DFT results

CuPS3 (No. 12); r²SCAN+rVV10; magnetization M: 0.2 μB per atom
AgNi3O2F6 (No. 164); r²SCAN+U; magnetization M: 0.2 μB per atom
Na2VS2F (No. 164); r²SCAN+rVV10 (remark: the magnetic order is undecided); magnetization M: 0.0 μB per atom
PbCu2FeSe4 (No. 121); r²SCAN; magnetization M: 0.0 μB per atom
Ni5Cu3 (No. 65); PBEsol; magnetization M: 0.2 μB per atom
Zn2AlPN4 (No. 82); r²SCAN; magnetization M: 0.0 μB per atom
CrVMo2O6 (No. 146); r²SCAN+U; magnetization M: 0.0 μB per atom
Cr3CoTe8 (C2/m), sheet, 2 layers; r²SCAN; magnetization M: 0.7 μB per atom
Fe3Ni2Ir4 (No. 12); r²SCAN; magnetization M: 0.0 μB per atom
NbFe4Ni (No. 216); r²SCAN; magnetization M: 1.5 μB per atom
ScAlNb2Te6 (No. 164); r²SCAN+rVV10 (remark: the magnetic order is undecided); magnetization M: 0.0 μB per atom
Rb2NaUF8 (I-4m2); r²SCAN+U; magnetization M: 0.1 μB per atom
Sr2As2S5 (No. 29); r²SCAN+rVV10; magnetization M: 0.0 μB per atom
MnTiO4 (No. 31); r²SCAN; magnetization M: 0.0 μB per atom
VSTe (No. 156); TASK; magnetization M: 0.5 μB per atom
LuFe2Co (No. 166); r²SCAN; magnetization M: 1.5 μB per atom
Co2MnNb4Se12 (No. 12); r²SCAN+rVV10; magnetization M: 0.0 μB per atom
CrFe3Te4 (No. 215), -2% biaxial strain in the (001) plane; LDA; magnetization M: 0.9 μB per atom
Rh2FeSn (I4/mmm); vdW-DF2; magnetization M: 1.0 μB per atom; vs experimental value: saturation moment per atom = 0.76 μB (tetragonally distorted Heusler, from low-field study)
Pt3PdCo4 (P4mm), spins ferromagnetic; PBEsol+SOC; magnetization M: 1.0 μB per atom
SnNb2O6 (C2/c); r²SCAN; magnetization M: 0.0 μB per atom
wurtzite-derived BeCN2; r²SCAN+rVV10; magnetization M: 0.0 μB per atom
Ti2CrMn2C2 (No. 139); PBEsol; magnetization M: 0.3 μB per atom
MnPo2 (Pa-3); r²SCAN+rVV10; magnetization M: 0.0 μB per atom